Computed values

formula, symmetry, functional, result
RbDy(SO4)2, "Pnna, #52", DFT (r2SCAN), "Rb rms displacement from equilibrium along a, ⟨u_a²⟩^(1/2), at 298 K 0.138 Å; rms displacement u_rms of Rb along [010] at T = 298 K 0.121 Å; Rb c-axis RMS displacement at 298 K 0.140 Å; Dy rms displacement from equilibrium along a, ⟨u_a²⟩^(1/2), at 298 K 0.086 Å; rms displacement u_rms of Dy along [010] at T = 298 K 0.096 Å; Dy c-axis RMS displacement at 298 K 0.074 Å"
Cu6TiMoSe8, P-42m, DFT (r2SCAN), Cu c-axis RMS displacement at 298 K 0.118 Å; rms vibrational amplitude of copper in a direction perpendicular to c at 298 K 0.118 Å; Ti c-axis RMS displacement at 298 K 0.085 Å; rms vibrational amplitude of titanium in a direction perpendicular to c at 298 K 0.087 Å; Mo c-axis RMS displacement at 298 K 0.082 Å; rms vibrational amplitude of molybdenum in a direction perpendicular to c at 298 K 0.082 Å
BiCuSnS4, "Imma, #74", DFT (r2SCAN), "Bi rms displacement from equilibrium along a, ⟨u_a²⟩^(1/2), at 298 K 0.101 Å; rms displacement u_rms of Bi along [010] at T = 298 K 0.121 Å; Bi c-axis RMS displacement at 298 K 0.111 Å; Cu rms displacement from equilibrium along a, ⟨u_a²⟩^(1/2), at 298 K 0.166 Å; rms displacement u_rms of Cu along [010] at T = 298 K 0.112 Å; Cu c-axis RMS displacement at 298 K 0.131 Å"
IrBr3, C2/m, r²SCAN+rVV10, "Ir rms displacement from equilibrium along a, ⟨u_a²⟩^(1/2), at 298 K 0.089 Å; rms displacement u_rms of Ir along [010] at T = 298 K 0.090 Å; Ir c-axis RMS displacement at 298 K 0.113 Å; Br rms displacement from equilibrium along a, ⟨u_a²⟩^(1/2), at 298 K 0.113 Å; rms displacement u_rms of Br along [010] at T = 298 K 0.115 Å; Br c-axis RMS displacement at 298 K 0.129 Å"
ZnBeTe2, "Pmn2_1, #31", r²SCAN+rVV10, "Te rms displacement from equilibrium along a, ⟨u_a²⟩^(1/2), at 298 K 0.098 Å; rms displacement u_rms of Te along [010] at T = 298 K 0.096 Å; Te c-axis RMS displacement at 298 K 0.092 Å"
Y3RhO6, "R-3, #148", DFT (r2SCAN), Y c-axis RMS displacement at 298 K 0.073 Å; rms vibrational amplitude of yttrium in a direction perpendicular to c at 298 K 0.064 Å; Rh c-axis RMS displacement at 298 K 0.061 Å; rms vibrational amplitude of rhodium in a direction perpendicular to c at 298 K 0.054 Å; O c-axis RMS displacement at 298 K 0.084 Å; rms vibrational amplitude of oxygen in a direction perpendicular to c at 298 K 0.075 Å
Li2BaSiO4, "P6_3cm, #185", DFT (r2SCAN), O c-axis RMS displacement at 298 K 0.101 Å; rms vibrational amplitude of oxygen in a direction perpendicular to c at 298 K 0.101 Å
Sr3CoRhO6, "C2/c, #15", r²SCAN+U, "Rh rms displacement from equilibrium along a, ⟨u_a²⟩^(1/2), at 298 K 0.059 Å; rms displacement u_rms of Rh along [010] at T = 298 K 0.060 Å; Rh c-axis RMS displacement at 298 K 0.059 Å; O rms displacement from equilibrium along a, ⟨u_a²⟩^(1/2), at 298 K 0.091 Å; rms displacement u_rms of O along [010] at T = 298 K 0.088 Å; O c-axis RMS displacement at 298 K 0.084 Å"
NiAs-type CrSb, "P6_3/mmc, #194", DFT (r2SCAN), Cr c-axis RMS displacement at 298 K 0.076 Å; rms vibrational amplitude of chromium in a direction perpendicular to c at 298 K 0.079 Å; Sb c-axis RMS displacement at 298 K 0.086 Å; rms vibrational amplitude of antimony in a direction perpendicular to c at 298 K 0.075 Å
KYW2O8, C2/c, DFT (r2SCAN), "K rms displacement from equilibrium along a, ⟨u_a²⟩^(1/2), at 298 K 0.128 Å; rms displacement u_rms of K along [010] at T = 298 K 0.120 Å; K c-axis RMS displacement at 298 K 0.129 Å; Y rms displacement from equilibrium along a, ⟨u_a²⟩^(1/2), at 298 K 0.081 Å; rms displacement u_rms of Y along [010] at T = 298 K 0.064 Å; Y c-axis RMS displacement at 298 K 0.069 Å"
YPS, "Pnma, #62", DFT (r2SCAN), "Y rms displacement from equilibrium along a, ⟨u_a²⟩^(1/2), at 298 K 0.071 Å; rms displacement u_rms of Y along [010] at T = 298 K 0.070 Å; Y c-axis RMS displacement at 298 K 0.082 Å; P rms displacement from equilibrium along a, ⟨u_a²⟩^(1/2), at 298 K 0.084 Å; rms displacement u_rms of P along [010] at T = 298 K 0.082 Å; P c-axis RMS displacement at 298 K 0.081 Å"
SrIn2Se4, "Cccm, #66", r²SCAN+rVV10, "Sr rms displacement from equilibrium along a, ⟨u_a²⟩^(1/2), at 298 K 0.140 Å; rms displacement u_rms of Sr along [010] at T = 298 K 0.121 Å; Sr c-axis RMS displacement at 298 K 0.112 Å; In rms displacement from equilibrium along a, ⟨u_a²⟩^(1/2), at 298 K 0.092 Å; rms displacement u_rms of In along [010] at T = 298 K 0.130 Å; In c-axis RMS displacement at 298 K 0.130 Å"
NaLiSe, "Pnma, #62", DFT (r2SCAN), "Se rms displacement from equilibrium along a, ⟨u_a²⟩^(1/2), at 298 K 0.103 Å; rms displacement u_rms of Se along [010] at T = 298 K 0.099 Å; Se c-axis RMS displacement at 298 K 0.108 Å"